Computed values

At the r2SCAN+rVV10 level, the (010) surface plane of Bi5Y4Ca (Immm, #71) (terminated by Bi5Y4Ca over Bi5Y4Ca) shows a displacement of surface calcium atoms away from the middle of the slab of 0.09 Å and a displacement of surface bismuth atoms away from the middle of the slab of 0.16 Å. At the WC level, ZnBeS2 (P-4m2, #115) (+3% biaxial strain in (001), no Poisson relaxation) shows an E(ε) − E(0) of 16.37 meV/atom and an average of the two in-plane principal stresses (tension taken as positive) of 5.122 GPa. According to r2SCAN+rVV10, Sb4S5Cl2 (Pnma, #62) has an electron effective mass of 0.63 m_0. At the PBEsol level, CsRbBrI (P4/mmm) (-3% uniaxial strain along [100]) shows an atomic volume of 48.1 Å3/atom. According to HSE06, RhSrO6I (P312, #149) has a c-axis length of 5.397 Å and a density ρ of 5.474 g/cc. According to r2SCAN, VMnC (Pmn21) has a largest atomic magnetic moment of 2.45 μ_B, a saturation magnetization of 0.00 T, an unsigned degree of spin polarisation at E_F of 0.00 % and a lowest energy among non-FM spin configurations, referenced to FM of -31 meV per magnetic atom. At the MACE-MPA-0 (machine-learned potential) level, Pt3PdNi2Sb6 (R-3, #148) shows an atomic volume of 20.1 Å3/atom. According to HSE06 with spin–orbit coupling, mobile electrons in palladium thiophosphate (P-3m1, #164) has a Seebeck coefficient α for a doping density of 1e+18/cm³ at 600 K of -700 μV K⁻¹, a Seebeck coefficient α for a doping density of 1e+19/cm³ at 600 K of -502 μV K⁻¹, a Seebeck coefficient α for a doping density of 1e+20/cm³ at 600 K of -305 μV K⁻¹ and a Seebeck coefficient α for a doping density of 1e+21/cm³ at 600 K of -125 μV K⁻¹. At the r2SCAN level, interstitial Ni in Sc4SiS3 (I4/mmm, #139) shows an interstitial nickel binding energy of -1.03 eV, a change in cell volume induced by one extra nickel atom of 11.8 Å^3 and a net cell magnetic moment change ΔM for one added Ni atom of 0.00 μ_B. At the PBEsol level, CaF2 (P42/mnm) shows a K_0 of 69 GPa. Experiment gives CaF2 (fluorite, Fm-3m) a bulk modulus of 86.3 GPa (298 K, adiabatic, from single-crystal constants). According to MACE-MPA-0 (machine-learned potential), Ni2MnGd2 (Immm, #71) (remark: doubtful: it relaxed to a cell whose proportions differ from the given one's by over 8%) has a lowest zone-center optical phonon frequency (negative if imaginary) of 86.54 1/cm. According to r2SCAN+rVV10, Te5Br2 (C2/c, #15) has an energy above the convex hull of 62 meV/atom, a cohesive energy per atom of 2.31 eV per atom, a density ρ of 5.50 g/cc and a ΔE_f with SOC of -0.096 eV per atom. According to r2SCAN+rVV10, CsRb3Np2S6 (C2/m) has a Np–S nearest-neighbor distance of 2.53 Å, a Rb–S nearest-neighbor distance of 3.13 Å and a Cs–S nearest-neighbor distance of 3.30 Å. At the PET-OMat-S (machine-learned potential) level, AlMn2Ge (I4mm, #107) shows a K_0 of 134 GPa. At the r2SCAN+rVV10 level, K4P21I (Cmcm) shows an elastic stiffness constant C11 of 90.2 GPa, an elastic stiffness constant C12 of 11.0 GPa, an elastic stiffness constant C13 of 7.2 GPa, an elastic stiffness constant C22 of 23.9 GPa, an elastic stiffness constant C23 of 5.5 GPa and an elastic stiffness constant C33 of 62.1 GPa. At the r2SCAN level, Ca2BaGe3O9 (P-1, #2) shows a highest polar LO phonon frequency of 880 1/cm. At the r2SCAN level, Mg3Hg2ZnS6 (P3m1) shows a lowest zone-center optical phonon frequency (negative if imaginary) of 19.41 1/cm. At the r2SCAN+rVV10 level, Sb (Imm2) shows a Fermi-level DOS including spin-orbit effects of 0.19 per eV per atom. At the HISS level, the (110) surface plane of CuBaAs (I41md, #109) (slab thickness = 6.2 Å) shows a theoretical band-gap energy of 1.32 eV. At the r2SCAN+U+rVV10 level, MnCuLiCl4 (Imma, #74) shows a shear modulus of 17 GPa and a Young's modulus of elasticity of 44 GPa. According to HSE06, Al2Si2O7 (P21/c, #14) has a theoretical band-gap energy of 7.14 eV. At the r2SCAN level, RhNi3NaCs2Te6 (R-3m, #166) shows an atomic volume of 29.4 Å3/atom. At the HSE06 with spin–orbit coupling level, InSb0.0625P0.9375/Al0.25Ga0.75P0.1875Sb0.8125, (001) orientation, at the in-plane lattice constant of InP shows a conduction band offset E_c(second layer) − E_c(first layer) of 0.698 eV, a valence band offset E_v(first layer) − E_v(second layer) of -0.762 eV, a theoretical energy gap of the first layer of 1.113 eV and a theoretical energy gap of the second layer of 1.048 eV. According to r2SCAN+rVV10, the titanium trialuminide (112) (I4/mmm)/gallium phosphate (10-10) (P3121) interface (remark: this method failed a lab check: work of separation) has an interfacial work of separation of 1.16 J m⁻². At the r2SCAN level, PtRh3La2Si4 (P-4m2, #115) shows a shear modulus of 55.0 GPa, a Young's modulus of elasticity of 147 GPa, a ν of 0.34, a density ρ of 8.40 g/cc, a bulk modulus B of 153 GPa and a Ranganathan–Ostoja-Starzewski anisotropy index of 0.68. At the r2SCAN+rVV10 level, Sr6PtSb2 (P-62m) shows a net magnetic moment μ of 0.09 μB per atom. According to optB86b-vdW, chalcopyrite magnesium silicon arsenide ((100) in-plane biaxial strain of -4.5%) has an atomic volume of 22.6 Å3/atom. At the r2SCAN level, Ni4ZrMg (F-43m, #216) shows an atomic volume of 13.1 Å3/atom. At the HSE06 with spin–orbit coupling level, mobile electrons in t-zirconium oxide shows a maximum power factor per unit relaxation time (PF/τ) at 300 K of 4.4 ×10¹⁰ W/(m K² s), a maximum power factor per unit relaxation time (PF/τ) at 600 K of 19 ×10¹⁰ W/(m K² s) and a maximum power factor per unit relaxation time (PF/τ) at 900 K of 42 ×10¹⁰ W/(m K² s). According to AM05, Al5NiIrRu3 (P4mm, #99) has a near-Fermi-level density of states (DOS, window half-width ≈ 0.4 eV) of 0.509 states/eV per atom. At the r2SCAN level, a vacancy of Hf next to interstitial H in HfO2 (Pca21) shows a (−/3−) CTL above the VBM of 0.82 eV. At the r2SCAN+rVV10 level, NaSb2Te4 (R-3m) shows a net magnetic moment μ of 0.00 μB per atom.